Simulation summary

Crystal & Symmetry & Functional & Result \\
\hline
Ni$_{3}$Sb$_{2}$Se$_{2}$ & No. 12 & r2SCAN & small-sphere absorption in water over the 400–700 nm range 17 μm²/μm³; small-sphere absorption in water over the 700–1350 nm range 5.1 μm²/μm³ \\
rhombohedral CoZrF6 & R-3 & r2SCAN+U & Zr quadrupolar coupling magnitude 1.17 MHz; highest nuclear quadrupole resonance frequency of zirconium 0.350 MHz; fluorine electric field gradient (V$_{zz}$) 6.81 ×10²¹ V/m²; quadrupole asymmetry parameter for fluorine 0.04 \\